DFT results

1. Sr4Zr3TiO12 (space group P-1), Ti vacancy: r2SCAN with HSE06 band edges unpaired-spin count for q = +4 0.00, unpaired-spin count for q = +3 1, unpaired-spin count for q = +2 0.00, unpaired-spin count for q = 0 0.00, unpaired-spin count for q = -4 0.00
2. TaCoSr₂O₆ (space group Fm3̄m, cubic), V_Ta: r2SCAN with HSE06 band edges unpaired-spin count for q = 0 1, unpaired-spin count for q = -2 3, unpaired-spin count for q = -3 2, unpaired-spin count for q = -4 1, unpaired-spin count for q = -5 0.00
3. pseudowollastonite (monocalcium silicate) (space group C2/c, monoclinic), La_Ca, site 4a at 0 0 0: r2SCAN with HSE06 band edges (remark: further charges may be stable) unpaired-spin count for q = +1 0.00, unpaired-spin count for q = 0 1
4. magnesium tellurite molybdate (space group P2₁2₁2, orthorhombic), Hᵢ: r2SCAN+rVV10 with HSE06 band edges unpaired-spin count for q = +1 0.00, unpaired-spin count for q = 0 1
5. Zn₂BaSi₂O₇ (space group Cmcm, orthorhombic), Al_Si: r2SCAN with HSE06 band edges (remark: further charges may be stable) unpaired-spin count for q = 0 1, unpaired-spin count for q = -1 0.00
6. InY₃O₆ (space group R3̄, rhombohedral), V_Y: r2SCAN with HSE06 band edges unpaired-spin count for q = +2 1, unpaired-spin count for q = +1 0.00, unpaired-spin count for q = 0 1, unpaired-spin count for q = -1 0.00, unpaired-spin count for q = -2 1, unpaired-spin count for q = -3 0.00
7. LaAlO3 (space group Cmcm), Al on La's site, site 8e at 0.33 0 0: r2SCAN with HSE06 band edges unpaired-spin count for q = +1 1, unpaired-spin count for q = 0 0.00, unpaired-spin count for q = -1 1, unpaired-spin count for q = -2 0.00
8. CdS (space group P63mc), Co on Cd's site, site 2b at 1/3 2/3 0.17: r2SCAN+rVV10 with HSE06 band edges (remark: further charges may be stable) unpaired-spin count for q = +1 4, unpaired-spin count for q = 0 3